DFT results

SrAu2O4 [I4_1/a, #88], F(O) center by r²SCAN with HSE06 band edges (remark: further charges may be stable) => zero-phonon line for hole capture in charge state 0 1.89 eV, relaxation energy for hole capture in charge state 0 0.68 eV, average phonon energy for hole capture in charge state 0 38 meV, HR factor S, lower limit (h⁺ capture, charge state 0) 17.8, classical activation energy for non-radiative capture of a hole by the defect with charge 0 0.54 eV, luminescence band maximum for radiative capture of a hole by the defect with charge 0 1.21 eV
Rb2WO4 [C2/m, #12], Rb(i) center by r²SCAN with HSE06 band edges (remark: further charges may be stable) => zero-phonon line for hole capture in charge state 0 4.73 eV, relaxation energy for hole capture in charge state 0 1.47 eV, average phonon energy for hole capture in charge state 0 61 meV, HR factor S, lower limit (h⁺ capture, charge state 0) 24.3, classical activation energy for non-radiative capture of a hole by the defect with charge 0 1.80 eV, luminescence band maximum for radiative capture of a hole by the defect with charge 0 3.26 eV
RbLaW2O8 [C2/m, #12], V(O) center, Wyckoff position 4i (0.49, 0, 0.65) by r²SCAN with HSE06 band edges => zero-phonon line for hole capture in charge state +1 3.03 eV, relaxation energy for hole capture in charge state +1 1.21 eV, average phonon energy for hole capture in charge state +1 52 meV, HR factor S, lower limit (h⁺ capture, charge state +1) 23.3, classical activation energy for non-radiative capture of a hole by the defect with charge +1 0.68 eV, luminescence band maximum for radiative capture of a hole by the defect with charge +1 1.81 eV
C6H11N3 [C2/c, #15], V(H) center, Wyck. 8f, x/a = 0.25, y/b = 0.42, z/c = 0.23 by r²SCAN+rVV10 with HSE06 band edges => zero-phonon line for electron capture in charge state +1 3.29 eV, lattice relaxation energy for electron capture by the +1 charge state 0.94 eV, avg. phonon energy (e⁻ capture at q = +1) 135 meV, classical ΔEb for nonradiative electron capture at charge +1 1.48 eV, Eem (radiative e⁻ capture, initial charge +1) 2.36 eV, photoluminescence linewidth at 300 K for recombination of a conduction-band electron with the defect in charge state +1 0.84 eV
chalcopyrite CuBSe2, Se(i) center by r²SCAN with HSE06 band edges => zero-phonon line for hole capture in charge state -2 1.71 eV, relaxation energy for hole capture in charge state -2 0.24 eV, luminescence band maximum for radiative capture of a hole by the defect with charge -2 1.47 eV, luminescence band width at 300 K for capture of a hole by the defect with charge -2 0.27 eV
tungstenite (WS2) [P6_3/mmc, #194], Sn(S) center by DD-RSH-CAM => zero-phonon line for electron capture in charge state 0 0.90 eV, lattice relaxation energy for electron capture by the 0 charge state 0.15 eV, avg. phonon energy (e⁻ capture at q = 0) 21 meV, Huang–Rhys factor S (lower bound, electron capture, q = 0) 7.0, classical ΔEb for nonradiative electron capture at charge 0 0.95 eV, Eem (radiative e⁻ capture, initial charge 0) 0.75 eV
ZnTiF6 [R-3, #148], Al(Ti) center by r²SCAN with HSE06 band edges (remark: further charges may be stable) => zero-phonon line for electron capture in charge state 0 4.23 eV, lattice relaxation energy for electron capture by the 0 charge state 2.57 eV, avg. phonon energy (e⁻ capture at q = 0) 51 meV, Huang–Rhys factor S (lower bound, electron capture, q = 0) 50.1, classical ΔEb for nonradiative electron capture at charge 0 0.27 eV, Eem (radiative e⁻ capture, initial charge 0) 1.66 eV
La3CuSiS7 [P6_3, #173], vanadium incorporated on the copper sublattice by r²SCAN with HSE06 band edges (remark: further charges may be stable) => zero-phonon line for electron capture in charge state +2 1.60 eV, lattice relaxation energy for electron capture by the +2 charge state 0.31 eV, avg. phonon energy (e⁻ capture at q = +2) 30 meV, Huang–Rhys factor S (lower bound, electron capture, q = +2) 10.5, classical ΔEb for nonradiative electron capture at charge +2 1.34 eV, Eem (radiative e⁻ capture, initial charge +2) 1.29 eV
YAl7N8 [Cm], Mn on Y's site by r²SCAN with HSE06 band edges (remark: Its formation energy is below zero at every Fermi level, so either the crystal takes up this defect in bulk, or a competing phase that would limit it isn't listed) => zero-phonon line for hole capture in charge state -1 2.55 eV, relaxation energy for hole capture in charge state -1 0.70 eV, average phonon energy for hole capture in charge state -1 75 meV, HR factor S, lower limit (h⁺ capture, charge state -1) 9.3, classical activation energy for non-radiative capture of a hole by the defect with charge -1 1.22 eV, luminescence band maximum for radiative capture of a hole by the defect with charge -1 1.85 eV
luzonite-type InGa3N4, V(N) center by r²SCAN with HSE06 band edges => zero-phonon line for electron capture in charge state +2 1.85 eV, lattice relaxation energy for electron capture by the +2 charge state 0.65 eV, avg. phonon energy (e⁻ capture at q = +2) 36 meV, Huang–Rhys factor S (lower bound, electron capture, q = +2) 17.9, classical ΔEb for nonradiative electron capture at charge +2 0.55 eV, Eem (radiative e⁻ capture, initial charge +2) 1.20 eV
Ba3MgTa2O9 [P-3m1, #164], N(O) center, Wyckoff position 3e at (0.5, 0, 0) by r²SCAN with HSE06 band edges => zero-phonon line for electron capture in charge state 0 2.99 eV, lattice relaxation energy for electron capture by the 0 charge state 1.20 eV, avg. phonon energy (e⁻ capture at q = 0) 52 meV, Huang–Rhys factor S (lower bound, electron capture, q = 0) 22.9, Eem (radiative e⁻ capture, initial charge 0) 1.79 eV
luzonite-type In3GaAs4 [P-43m, #215], V(In) center by r²SCAN+rVV10 with HSE06 band edges (remark: further charges may be stable) => zero-phonon line for hole capture in charge state -3 0.40 eV, relaxation energy for hole capture in charge state -3 0.07 eV, luminescence band maximum for radiative capture of a hole by the defect with charge -3 0.33 eV, luminescence band width at 300 K for capture of a hole by the defect with charge -3 0.14 eV
Li8TaNb7O24 [R3, #146], H(i) center by r²SCAN with HSE06 band edges => zero-phonon line for hole capture in charge state 0 4.31 eV, relaxation energy for hole capture in charge state 0 0.74 eV, average phonon energy for hole capture in charge state 0 88 meV, HR factor S, lower limit (h⁺ capture, charge state 0) 8.4, classical activation energy for non-radiative capture of a hole by the defect with charge 0 4.27 eV, luminescence band maximum for radiative capture of a hole by the defect with charge 0 3.56 eV
Ca2Hf7O16 [R-3, #148], V(Hf) center, Wyck. 18f, x/a = 0.0, y/b = 0.37, z/c = 0.89 by r²SCAN with HSE06 band edges => zero-phonon line for electron capture in charge state -3 3.63 eV, lattice relaxation energy for electron capture by the -3 charge state 1.40 eV, avg. phonon energy (e⁻ capture at q = -3) 51 meV, Huang–Rhys factor S (lower bound, electron capture, q = -3) 27.5, classical ΔEb for nonradiative electron capture at charge -3 0.89 eV, Eem (radiative e⁻ capture, initial charge -3) 2.23 eV
Cs5BiMo4O16 [C2/c], Bi on Mo's site, site 8f at 0.21 0.31 0.64 by r²SCAN with HSE06 band edges => zero-phonon line for electron capture in charge state 0 2.97 eV, lattice relaxation energy for electron capture by the 0 charge state 2.04 eV, Eem (radiative e⁻ capture, initial charge 0) 0.93 eV, photoluminescence linewidth at 300 K for recombination of a conduction-band electron with the defect in charge state 0 0.89 eV
TbBi2O4Br [P4/mmm, #123], Bi(Tb) center by r²SCAN with HSE06 band edges (remark: further charges may be stable) => zero-phonon line for electron capture in charge state +1 1.67 eV, lattice relaxation energy for electron capture by the +1 charge state 0.64 eV, avg. phonon energy (e⁻ capture at q = +1) 64 meV, Huang–Rhys factor S (lower bound, electron capture, q = +1) 10.0, classical ΔEb for nonradiative electron capture at charge +1 0.42 eV, Eem (radiative e⁻ capture, initial charge +1) 1.04 eV